Simulation summary

At the r²SCAN level, AlBN<sub>2</sub> (P3m1) shows a unit cell volume of 32.97 Å³ and a number of atoms in the cell of 4. According to PBEsol, Cu<sub>2</sub>Sn<sub>2</sub>AsP<sub>2</sub>Sb (C2) has a conventional cell volume of 371.9 Å³ and a number of formula units Z of 2. According to LDA, Rb<sub>2</sub>TaNbO<sub>6</sub> (P4/mmm) has a cell volume (10 atoms) of 127.2 Å³. According to RPBE, InGaP<sub>2</sub> (P3m1) has a unit-cell volume of 97.55 Å³ and a number of formula units Z of 1. At the PBE level, SnGe2O6 (C222) shows a unit cell volume (Z = 2) of 335.2 Å³ and a volume per atom of 18.62 Å³. At the PBE level, LiBaAs (P-6m2) shows a unit cell volume of 82.03 Å³ and a number of formula units Z of 1. At the PET-MAD-S 1.6 (machine-learned potential) level, Rb<sub>2</sub>TaCl<sub>6</sub> (Fm-3m) shows a conventional cell volume of 1018 Å³, a number of formula units Z of 4 and a volume per atom of 28.27 Å³. At the LAK level, Ru (Im-3m) shows a unit-cell volume (2 atoms) of 29.14 Å³. According to PBE, In<sub>3</sub>AlN<sub>4</sub> (Pmm2) has a volume of the unit cell of 116.5 Å³ and a number of formula units Z of 1. At the SevenNet-l3i5 (machine-learned potential) level, SrH<sub>2</sub> (P6<sub>3</sub>/mmc) shows a unit cell volume (Z = 2) of 84.00 Å³. At the r²SCAN level, LiMn<sub>2</sub>PdN (P4/mmm) shows a volume of the unit cell (5 atoms) of 60.05 Å³. At the r2SCAN+U level, KCo(SeO<sub>4</sub>)<sub>2</sub> (C2/m) shows a volume of the unit cell of 352.3 Å³ and a number of atoms in the cell of 24. According to r²SCAN, Fe<sub>2</sub>OsAlGe<sub>2</sub> (I4mm) has a conventional cell volume (Z = 2) of 171.2 Å³. At the SevenNet-0+D3(BJ) (machine-learned potential) level, Sb<sub>2</sub>S<sub>3</sub> (Pnma) shows a conventional cell volume of 454.9 Å³, a number of atoms in the cell of 20 and a volume per atom of 22.74 Å³. At the PBEsol level, PtPd4Ag4 (I4/mmm) shows a unit-cell volume of 277.2 Å³ and a number of atoms in the cell of 18. According to r2SCAN+rVV10, La7TeBr12 (R-3) has a volume of the unit cell (hexagonal axes, Z = 3) of 2097 Å³ and a volume per atom of 34.95 Å³. According to PBE, GeSe<sub>2</sub> (Fdd2) has a cell volume of 710.1 Å³ and a number of atoms in the cell of 24. According to r2SCAN+U, CrTaNbO6 (P42nm) has a cell volume V (Z = 2) of 201.6 Å³. At the r²SCAN level, KLaTe<sub>2</sub> (R-3m) shows a volume of the unit cell (hexagonal axes, 12 atoms) of 471.5 Å³. According to PET-OMAD-S (machine-learned potential), NbV2W3Mo6 (Cmmm) has a unit-cell volume (Z = 2) of 365.2 Å³. According to r²SCAN, TlBS<sub>3</sub> (Cc) has a unit cell volume of 441.8 Å³, a number of formula units Z of 4 and a volume per atom of 22.09 Å³. According to PBEsol, In<sub>2</sub>AlGaSe<sub>4</sub> (Cm) has a unit cell volume (16 atoms) of 410.9 Å³. At the MACE-MPA-0 (machine-learned potential) level, CoAg (Amm2) shows a unit cell volume of 58.91 Å³, a number of formula units Z of 2 and a volume per atom of 14.73 Å³. At the PBEsol level, Zn2CdO3 (Cmc21) shows a unit cell volume of 315.5 Å³, a number of atoms in the cell of 24 and a volume per atom of 13.14 Å³. At the HSE06 level, CaYIr<sub>2</sub> (P4/mmm) shows a cell volume V of 78.55 Å³, a number of formula units Z of 1 and a volume per atom of 19.64 Å³. At the HSE06 level, CsK<sub>3</sub>F<sub>4</sub> (C2/m) shows a unit cell volume of 343.8 Å³ and a number of atoms in the cell of 16. At the r²SCAN level, LaO(O<sub>2</sub>) (Cmcm) shows a cell volume V of 215.4 Å³ and a number of formula units Z of 4. According to PBEsol, Ga<sub>3</sub>P<sub>2</sub>As (P3m1) has a cell volume V (Z = 1) of 125.7 Å³. At the PBE level, alpha-Hf shows a cell volume (2 atoms) of 44.85 Å³. At the r²SCAN level, YNi2CuGa4 (R-3m) shows a unit-cell volume (hexagonal axes) of 367.0 Å³ and a number of atoms in the cell of 24. At the PBEsol level, Ca<sub>5</sub>Mg (P-6m2) shows a volume of the unit cell of 227.1 Å³, a number of formula units Z of 1 and a volume per atom of 37.85 Å³. At the PBEsol level, Lu<sub>6</sub>P<sub>3</sub>TeSe<sub>2</sub> (C2/m) shows a volume of the conventional unit cell (Z = 2) of 520.6 Å³ and a volume per atom of 21.69 Å³.